Hf2Pd3Ag intermetallic [P4mm] by BEEF-vdW -> elastic stiffness constant C33 221.3 GPa, elastic stiffness constant C44 62.75 GPa, Poisson's ratio νH in the Hill approximation 0.323, longitudinal wave velocity of the polycrystalline aggregate 4.199 km s⁻¹, vt (polycrystal) 2.147 km s⁻¹, Debye temperature derived from elastic moduli 274.2 K
NaCrSi2O6 [C2/c] by rev-vdW-DF2 -> elastic stiffness constant C33 273 GPa, elastic stiffness constant C44 66.4 GPa, elastic stiffness constant C66 96.0 GPa
hcp Gd [P63/mmc] by AM05 -> elastic stiffness constant C33 74.3 GPa, elastic stiffness constant C44 20.8 GPa, elastic stiffness constant C66 24.2 GPa; vs experimental value: C33 = 71.2 GPa (hexagonal, single crystal, 298 K), C44 = 20.7 GPa (hcp, single crystal, 298 K)
MgCd4Se2Te3 [R3m] by DFT-PBEsol -> elastic stiffness constant C33 70.69 GPa, elastic stiffness constant C44 12.12 GPa, Poisson's ratio νH in the Hill approximation 0.355, longitudinal wave velocity of the polycrystalline aggregate 3.408 km s⁻¹, vt (polycrystal) 1.618 km s⁻¹, Debye temperature derived from elastic moduli 171.7 K
NaCaB5O6(OH)6·5H2O [P-1] by optB88-vdW -> elastic stiffness constant C33 68.9 GPa, elastic stiffness constant C44 19.5 GPa, elastic stiffness constant C66 14.0 GPa